At the r2SCAN+rVV10 level, CuGePTe in #160 shows a G of 18 GPa and a Young's modulus of 50 GPa. According to r2SCAN+U, the calcium iron osmium oxide Ca2FeOsO6 in #14 has a G of 76 GPa and a Young's modulus of 198 GPa. At the r²SCAN level, the hafnium tantalum carbide Hf2Ta4C5 in #5 shows a G of 178 GPa and a Young's modulus of 434 GPa. According to r²SCAN, La4NiAu in P21/m has a G of 15.6 GPa, a Young's modulus of 41.0 GPa, a Poisson coefficient of 0.31, a ρ_calc of 7.45 g cm⁻³, a bulk modulus of 34.3 GPa and a Ranganathan–Ostoja-Starzewski anisotropy index of 0.72. According to r²SCAN, Al4Be4C2Se3S3 in #25 has a G of 68 GPa and a Young's modulus of 168 GPa. At the r2SCAN+rVV10 level, the yttrium cobalt telluride Y3Co2Te2 in #164 shows a G of 39 GPa and a Young's modulus of 100 GPa. According to r²SCAN, Mg2MnCu3Sb2As in Imm2 has a G of 41 GPa and a Young's modulus of 106 GPa. At the r²SCAN level, HfMoC2 in P63/mmc shows a G of 210 GPa and a Young's modulus of 512 GPa. At the r2SCAN+U level, tetragonal WBaO4 shows a G of 26 GPa and a Young's modulus of 69 GPa. According to r²SCAN, Zr4ON3 in #65 has a G of 131 GPa and a Young's modulus of 332 GPa. At the r²SCAN level, intermetallic MgZr5Sn3 in #193 shows a G of 48.0 GPa, a Young's modulus of 125 GPa, a Poisson coefficient of 0.30, a ρ_calc of 7.05 g cm⁻³ and a bulk modulus of 105 GPa. According to r2SCAN+rVV10, CH8N3O3P in #4 has a G of 7.6 GPa, a Young's modulus of 20.0 GPa, a Poisson coefficient of 0.32, a ρ_calc of 1.65 g cm⁻³, a bulk modulus of 14.2 GPa and a Ranganathan–Ostoja-Starzewski anisotropy index of 3.9. At the r2SCAN+U level, the iron niobium oxide FeNbO4 in #12 shows a G of 61 GPa and a Young's modulus of 165 GPa. At the r²SCAN level, the cobalt zinc germanide Co3Zn2Ge2 in #166 shows a G of 71.5 GPa, a Young's modulus of 185 GPa, a Poisson coefficient of 0.30, a ρ_calc of 8.50 g cm⁻³, a bulk modulus of 149 GPa and a Ranganathan–Ostoja-Starzewski anisotropy index of 0.24. According to r²SCAN, the tungsten nickel boride WNiB in #62 has a G of 178 GPa, a Young's modulus of 453 GPa, a Poisson coefficient of 0.28, a ρ_calc of 13.7 g cm⁻³, a bulk modulus of 335 GPa and a Ranganathan–Ostoja-Starzewski anisotropy index of 0.25. According to r2SCAN+rVV10, ordered FeTe0.25Se0.75 in #38 has a G of 18.3 GPa, a Young's modulus of 44.6 GPa, a Poisson coefficient of 0.22, a ρ_calc of 5.50 g cm⁻³, a bulk modulus of 23.1 GPa and a Ranganathan–Ostoja-Starzewski anisotropy index of 1.5. At the r²SCAN level, the scandium hafnium nitride Sc3Hf5N8 in #166 shows a G of 187 GPa, a Young's modulus of 451 GPa, a Poisson coefficient of 0.20, a ρ_calc of 10.3 g cm⁻³, a bulk modulus of 254 GPa and a Ranganathan–Ostoja-Starzewski anisotropy index of 0.05. At the r²SCAN level, the barium palladium gold germanide BaPdAuGe2 in #129 shows a G of 32.1 GPa, a Young's modulus of 85.1 GPa, a Poisson coefficient of 0.32, a ρ_calc of 8.91 g cm⁻³, a bulk modulus of 80.9 GPa and a Ranganathan–Ostoja-Starzewski anisotropy index of 0.63. According to r²SCAN, IrSrTeO6 in #163 has a G of 46.2 GPa, a Young's modulus of 121 GPa, a Poisson coefficient of 0.31, a ρ_calc of 6.51 g cm⁻³, a bulk modulus of 94.0 GPa and a Ranganathan–Ostoja-Starzewski anisotropy index of 0.92. At the r²SCAN level, intermetallic ScMgPtAg in #216 shows a G of 38.1 GPa, a Young's modulus of 103 GPa, a Poisson coefficient of 0.35, a ρ_calc of 8.79 g cm⁻³, a bulk modulus of 110 GPa and a Ranganathan–Ostoja-Starzewski anisotropy index of 0.70. At the r²SCAN level, RhPt6Cu in P4/mmm shows a G of 86.1 GPa, a Young's modulus of 232 GPa, a Poisson coefficient of 0.35, a ρ_calc of 18.9 g cm⁻³, a bulk modulus of 253 GPa and a Ranganathan–Ostoja-Starzewski anisotropy index of 0.29. At the r2SCAN+U level, Y2MnO8As in #119 shows a G of 55.1 GPa, a Young's modulus of 146 GPa, a Poisson coefficient of 0.32, a ρ_calc of 4.61 g cm⁻³, a bulk modulus of 134 GPa and a Ranganathan–Ostoja-Starzewski anisotropy index of 2.3. At the r²SCAN level, Cm2Fe3Ge in R-3m shows a G of 42 GPa and a Young's modulus of 110 GPa. According to r2SCAN+U, BaVP2O8 in #2 has a G of 37.0 GPa, a Young's modulus of 85.8 GPa, a Poisson coefficient of 0.16, a ρ_calc of 3.96 g cm⁻³, a bulk modulus of 36.5 GPa and a Ranganathan–Ostoja-Starzewski anisotropy index of 1.7. At the r²SCAN level, PdCdAs in I4/mmm shows a G of 26.3 GPa and a Young's modulus of 72.3 GPa. At the r²SCAN level, intermetallic TiFePd6 in #123 shows a G of 81.0 GPa, a Young's modulus of 213 GPa, a Poisson coefficient of 0.31, a ρ_calc of 10.6 g cm⁻³, a bulk modulus of 191 GPa and a Ranganathan–Ostoja-Starzewski anisotropy index of 0.77. According to r²SCAN, MgZrO3 in R3c has a G of 89.0 GPa, a Young's modulus of 226 GPa, a Poisson coefficient of 0.27, a ρ_calc of 4.73 g cm⁻³, a bulk modulus of 160 GPa and a Ranganathan–Ostoja-Starzewski anisotropy index of 0.06. According to r2SCAN+rVV10, Au2SbS2 in C2/m has a G of 6.9 GPa, a Young's modulus of 19.2 GPa, a Poisson coefficient of 0.40, a ρ_calc of 7.95 g cm⁻³, a bulk modulus of 30.0 GPa and a Ranganathan–Ostoja-Starzewski anisotropy index of 7.6. At the LDA level, orthorhombic Al6Mn shows a G of 74 GPa and a Young's modulus of 183 GPa. At the r²SCAN level, Ti4Co4Ge7 in I4/mmm shows a G of 103 GPa, a Young's modulus of 258 GPa, a Poisson coefficient of 0.25, a ρ_calc of 7.55 g cm⁻³, a bulk modulus of 172 GPa and a Ranganathan–Ostoja-Starzewski anisotropy index of 0.05. At the r²SCAN level, Nb3Zn3N in Fd-3m shows a G of 110 GPa, a Young's modulus of 275 GPa, a Poisson coefficient of 0.25, a ρ_calc of 8.28 g cm⁻³, a bulk modulus of 185 GPa and a Ranganathan–Ostoja-Starzewski anisotropy index of 0.03. At the r²SCAN level, La2B4O9 in #2 shows a G of 75 GPa and a Young's modulus of 192 GPa.